* Mo$_4$ReSi$_3$ in I4/mcm, No. 140: r2SCAN logarithmic average phonon frequency ω$_{log}$ in r2SCAN 19.3 meV, r2SCAN London penetration depth λ$_L$ in the clean limit 76 nm, r2SCAN superconducting coherence length in the clean limit 32 nm, relative spread of the superconducting gap Δ$_k$ across the Fermi surface in r2SCAN 32 %, r2SCAN product λ⟨ω²⟩ of EPC constant and mean square phonon frequency 401 meV²